Calculated properties

* Ga₄OSe₅ [#156]: r2SCAN meta-GGA magnetic moment 0.00 μB per atom
* K₂FeO₃ [#15]: r2SCAN+U magnetic moment 0.00 μB per atom
* BaMn₂Sb₂ [#139]: MS2 (remark: in its own antiferromagnetic order) magnetic moment 0.00 μB per atom
* ferrobustamite (CaFeSi₂O₆): r2SCAN+U magnetic moment 0.40 μB per atom
* Mn13Co2 [C2/m], at 2.5 GPa: r2SCAN meta-GGA (remark: doubtful: the cell isn't fully relaxed) magnetic moment 3.35 μB per atom
* Ca₃In₂Ge₃O₁₂ [#230]: HSE06 hybrid DFT magnetic moment 0.00 μB per atom
* FeCoNi₂ [#123], +2% biaxial strain in the (001) plane, other dimensions held: OFR2 magnetic moment 1.44 μB per atom
* Cd₃In₃As₂PSe₃ [#25]: r2SCAN meta-GGA magnetic moment 0.00 μB per atom
* RaTc₂P₂ [#139]: r2SCAN meta-GGA magnetic moment 0.13 μB per atom
* Rb2Ni2USe4 [P-1]: r2SCAN+rVV10 magnetic moment 0.00 μB per atom
* tungsten(IV) selenide (WSe₂) [#194]: HSE06+D3 magnetic moment 0.00 μB per atom
* TlInO₂(OH)₂ [#14]: HSE06+D3 magnetic moment 0.00 μB per atom
* Co₃Ir [#187]: r2SCAN meta-GGA (remark: doubtful: two programs disagree under PBEsol) magnetic moment 1.52 μB per atom
* AmOBr, sheet: r2SCAN meta-GGA magnetic moment 2.00 μB per atom
* Hf₃Pt₂C₂ [#166]: r2SCAN meta-GGA magnetic moment 0.00 μB per atom
* ScMn₅ [#191], on the lattice of ScCo5: DFT (PBEsol) magnetic moment 0.00 μB per atom